With rigid-ion Morse (force field), we obtain for strontium zincate in No. 166 (remark: doubtful: it relaxed to a cell whose proportions differ from the given one's by over 8%) a cell volume V (hexagonal axes) of 235.9 Å³, a number of formula units Z of 3 and a volume per atom of 19.66 Å³.